DFT results

## Sc2Pd2AgAu [Amm2]
r²SCAN+SOC results
unit cell volume: 210.5 Å³
number of atoms in the cell: 12
volume per atom: 17.54 Å³

## Pb₂S₃ [C2/m]
r²SCAN+rVV10+SOC results
unit cell volume (10 atoms): 266.6 Å³

## columbite MnNb₂O₆
HSE06+D3 results
remark: D3 may have made this false
unit cell volume: 413.3 Å³
number of atoms in the cell: 36

## Ga₃AlN₄ [P3m1]
PET-OMAD-S (machine-learned potential) results
unit cell volume: 89.25 Å³
number of formula units Z: 1

## Er₂Rh₃Si [R3̄m]
DFT (r2SCAN) results
unit cell volume (hexagonal axes): 302.9 Å³
number of formula units Z: 3

## Ti₅O(AsO₄)₆ [P3̄1c]
hybrid DFT (HSE06) results
unit cell volume: 1179 Å³
number of formula units Z: 2

## Rh₃Pb₂S₂ [R3̄m]
DFT (PBEsol) results
unit cell volume (hexagonal axes, 21 atoms): 389.9 Å³

## In₂BBi₃ [Cm]
PET-OMAD-S (machine-learned potential) results
unit cell volume: 305.0 Å³
number of atoms in the cell: 12
volume per atom: 25.42 Å³

## NaAu3ZrTe4 [Imm2]
vdW-DF3-opt2 results
unit cell volume: 1098 Å³
number of atoms in the cell: 36

## LiBrF₆ [R3̄m]
rMS-RPBEl results
unit cell volume (hexagonal axes): 493.5 Å³
number of formula units Z: 3
volume per atom: 20.56 Å³

## HfZrNbN2 [R3m]
MS0 results
unit cell volume (hexagonal axes): 201.1 Å³
number of formula units Z: 3

## ordered RhZn₂Ge₀.₅Si₀.₅ [P6̄m2]
hybrid DFT (HSE06) results
unit cell volume (8 atoms): 119.3 Å³

## NaCa₂LaFe₂O₆(TeO₃) [P2₁]
DFT (r2SCAN) results
unit cell volume (32 atoms): 448.6 Å³

## NaAsI₃ [C2/m]
r²SCAN+rVV10 results
unit cell volume: 784.0 Å³
number of formula units Z: 4

## AgGaTe₂ [I4̄2d]
PET-OMat-S (machine-learned potential) results
unit cell volume: 507.6 Å³
number of atoms in the cell: 16
volume per atom: 31.73 Å³

## PdAlSi [F4̄3m]
DFT (r2SCAN) results
unit cell volume: 193.8 Å³
number of formula units Z: 4

## HfTi₂VO₆ [R3]
DFT (r2SCAN) results
unit cell volume (hexagonal axes): 330.6 Å³
number of formula units Z: 3
volume per atom: 11.02 Å³

## MgCd2Hg2S5 [R3m]
PET-OMat-S (machine-learned potential) results
unit cell volume (hexagonal axes, 30 atoms): 775.1 Å³

## RuAl₁₂ [Im3̄]
DFT (r2SCAN) results
unit cell volume (26 atoms): 415.9 Å³

## KNa₂Ag₃SbP [R3m]
DFT (PBEsol) results
unit cell volume (hexagonal axes): 586.0 Å³
number of atoms in the cell: 24

## Ta₁₀Mo₂Ni₃ [Cmmm]
DFT (r2SCAN) results
unit cell volume: 488.1 Å³
number of atoms in the cell: 30
volume per atom: 16.27 Å³

## Co3Pb5Ge [C2/m]
DFT (r2SCAN) results
unit cell volume: 816.1 Å³
number of formula units Z: 4

## Zn₂SnSiP₄ [I4̄]
hybrid DFT (HSE06) results
unit cell volume: 334.1 Å³
number of formula units Z: 2
volume per atom: 20.88 Å³

## SrPdAlSi₂ [I4̄m2]
DFT (r2SCAN) results
unit cell volume: 186.5 Å³
number of atoms in the cell: 10

## LaLiGe [P6₃mc]
DFT (r2SCAN) results
unit cell volume: 141.6 Å³
number of formula units Z: 2

## Pb₃Hg₃Zn₂Se₈ [Cmm2]
PET-OMat-S (machine-learned potential) results
unit cell volume (Z = 2): 1031 Å³

## KAgSiO₃ [C2/c]
DFT (r2SCAN) results
unit cell volume: 335.2 Å³
number of atoms in the cell: 24
volume per atom: 13.97 Å³

## TaAg [P4/nmm]
SCAN results
unit cell volume (Z = 2): 69.60 Å³

## Y₃Cu₂Zn₄ [C2/m]
PET-MAD-S 1.6 (machine-learned potential) results
unit cell volume: 347.2 Å³
number of atoms in the cell: 18

## SbBO₃ [P1̄]
r²SCAN+rVV10 results
unit cell volume: 129.8 Å³
number of formula units Z: 2
volume per atom: 12.98 Å³

## Na₁₀CaSn₁₂ [I4̄3m]
r²SCAN+rVV10 results
unit cell volume (Z = 2): 1385 Å³

## IrZn₈ [I4/mmm]
PET-MAD-S 1.6 (machine-learned potential) results
unit cell volume: 250.5 Å³
number of formula units Z: 2